Computed values

compound  space group  case  theory  lattice thermal conductivity within one 100 nm grain (a) [W/(m K)]  lattice thermal conductivity within one 100 nm grain (b) [W/(m K)]  lattice thermal conductivity within one 100 nm grain (c) [W/(m K)]
Ba2La(CO3)3F  P21/m  at 300 K  r2SCAN meta-GGA  1.3  1.5  1.2